First-principles data

crystal & symmetry & method & remark & result & experiment \\
\hline
C$_{18}$H$_{30}$Cl$_{2}$O$_{2}$P$_{2}$PtS$_{2}$ & P$\bar{1}$, no. 2 & r²SCAN+rVV10 & - & convex hull distance ΔE$_{hull}$ 104 meV/atom; cohesive energy E$_{c}$ 4.40 eV/atom; volumetric mass density 1.99 g/cm3; SOC-corrected formation energy -0.252 eV/atom & - \\
La$_{3}$SmN$_{4}$ & P2/c, no. 13 & DFT-r2SCAN & 4f levels left out & convex hull distance ΔE$_{hull}$ 21 meV/atom; volumetric mass density 7.18 g/cm3 & - \\
perovskite LuGaO$_{3}$ & - & DFT-r2SCAN & - & convex hull distance ΔE$_{hull}$ 35 meV/atom; cohesive energy E$_{c}$ 6.11 eV/atom; volumetric mass density 9.12 g/cm3 & LuGaO3 (phase not stated): density 8.8 g/cm³ \\
LiIrF$_{6}$ & R$\bar{3}$, no. 148 & DFT-r2SCAN & - & convex hull distance ΔE$_{hull}$ 0.0 meV/atom; cohesive energy E$_{c}$ 3.84 eV/atom; volumetric mass density 5.29 g/cm3; SOC-corrected formation energy -2.123 eV/atom & - \\
PbFe$_{2}$Cl$_{6}$ & C2/c, no. 15 & r²SCAN+U+rVV10 & - & convex hull distance ΔE$_{hull}$ 102 meV/atom; volumetric mass density 3.73 g/cm3; SOC-corrected formation energy -1.137 eV/atom & - \\
CuGe12Si16P3 & P1 & DFT-r2SCAN & - & convex hull distance ΔE$_{hull}$ 70 meV/atom; cohesive energy E$_{c}$ 4.21 eV/atom; volumetric mass density 3.71 g/cm3 & - \\
Rb6CrP4 & P63mc & r²SCAN+rVV10 & - & convex hull distance ΔE$_{hull}$ 34 meV/atom; cohesive energy E$_{c}$ 2.49 eV/atom; volumetric mass density 3.10 g/cm3 & - \\
RbNaPb2As2 & P3m1 & r²SCAN+rVV10 & - & convex hull distance ΔE$_{hull}$ 3 meV/atom; cohesive energy E$_{c}$ 2.79 eV/atom; volumetric mass density 5.97 g/cm3; SOC-corrected formation energy -0.390 eV/atom & - \\
Zn$_{2}$CoAsO$_{6}$ & C2/c, no. 15 & r²SCAN+U & - & convex hull distance ΔE$_{hull}$ 25 meV/atom; volumetric mass density 5.93 g/cm3 & - \\
Tl$_{2}$CuAsO$_{4}$ & P2$_{1}$/c, no. 14 & DFT-r2SCAN & - & convex hull distance ΔE$_{hull}$ 19 meV/atom; cohesive energy E$_{c}$ 3.86 eV/atom; volumetric mass density 7.32 g/cm3; SOC-corrected formation energy -1.036 eV/atom & - \\
BiTiTeO$_{6}$ & P$\bar{3}$1c, no. 163 & DFT-r2SCAN & - & convex hull distance ΔE$_{hull}$ 128 meV/atom; cohesive energy E$_{c}$ 4.72 eV/atom; volumetric mass density 6.63 g/cm3; SOC-corrected formation energy -1.734 eV/atom & - \\
Cs2SiTeSe2 & C2/m & r²SCAN+rVV10 & - & convex hull distance ΔE$_{hull}$ 0.0 meV/atom; cohesive energy E$_{c}$ 3.45 eV/atom; volumetric mass density 4.16 g/cm3; SOC-corrected formation energy -1.072 eV/atom & - \\
La$_{2}$AsN & P2/c, no. 13 & r²SCAN+rVV10 & - & convex hull distance ΔE$_{hull}$ 131 meV/atom; cohesive energy E$_{c}$ 5.66 eV/atom; volumetric mass density 5.99 g/cm3 & - \\
C14H12Cl2Cu2N6 & C2/c & r²SCAN+rVV10 & - & convex hull distance ΔE$_{hull}$ 267 meV/atom; cohesive energy E$_{c}$ 4.91 eV/atom; volumetric mass density 2.15 g/cm3 & - \\
HfO$_{2}$ & C2/m, no. 12 & DFT-r2SCAN & - & convex hull distance ΔE$_{hull}$ 82 meV/atom; cohesive energy E$_{c}$ 7.73 eV/atom; volumetric mass density 8.04 g/cm3; SOC-corrected formation energy -3.716 eV/atom & HfO2 (monoclinic, P21/c): formation enthalpy -1144.7 kJ/mol (298 K); HfO2 (phase not stated): cohesive energy 7.815 eV per atom (heats of formation), density 10.2 g/cm³ \\
Bi$_{4}$Po$_{3}$S$_{3}$ & R3m, no. 160 & r²SCAN+rVV10 & - & convex hull distance ΔE$_{hull}$ 15 meV/atom; cohesive energy E$_{c}$ 2.97 eV/atom; volumetric mass density 8.34 g/cm3; SOC-corrected formation energy -0.192 eV/atom & - \\